Calculated properties

| crystal | space group | functional | remark | result |
|---|---|---|---|---|
| perovskite TbMnO₃ | - | r2SCAN+U | 4f levels left out | distance to the convex hull 0.0 meV atom⁻¹; theoretical density 7.60 g/cm3; total moment (4f moments not included) 4 μB per formula unit |
| Ca₂NbMoO₆ | P2₁/c, no. 14 | r2SCAN+U | - | distance to the convex hull 0.0 meV atom⁻¹; theoretical density 4.95 g/cm3 |
| C₉H₆Cd₂Cl₃N₇ | P2₁, no. 4 | r2SCAN+rVV10 | - | distance to the convex hull 222 meV atom⁻¹; E_coh 4.74 eV atom⁻¹; theoretical density 2.56 g/cm3 |
| Li₂PuCl₈ | C2/m, no. 12 | r2SCAN+rVV10 | - | distance to the convex hull 84 meV atom⁻¹; E_coh 3.29 eV atom⁻¹; theoretical density 2.91 g/cm3; formation energy E_f calculated with spin–orbit coupling (SOC) -1.718 eV atom⁻¹ |
| Sr₃CoRuO₆ | C2/c, no. 15 | r2SCAN+U | - | distance to the convex hull 0.0 meV atom⁻¹; theoretical density 5.78 g/cm3 |
| AlCrWO₆ | P-31c, no. 163 | r2SCAN+U | - | distance to the convex hull 91 meV atom⁻¹; theoretical density 6.66 g/cm3 |
| Ba₆Au₃Zn | P2₁/m, no. 11 | r2SCAN | - | distance to the convex hull 52 meV atom⁻¹; E_coh 2.88 eV atom⁻¹; theoretical density 5.82 g/cm3; formation energy E_f calculated with spin–orbit coupling (SOC) -0.482 eV atom⁻¹ |
| NaZnHSe | R-3m, no. 166 | r2SCAN | - | distance to the convex hull 0.0 meV atom⁻¹; E_coh 2.56 eV atom⁻¹; theoretical density 3.83 g/cm3 |